Compound & Case & Functional & Lowest ω_opt(Γ) (< 0 if imaginary) [cm⁻¹] \\
\hline
hexagonal close-packed Li & +3.6% isotropic strain within the (112̄0) plane & r²SCAN & 91.87 \\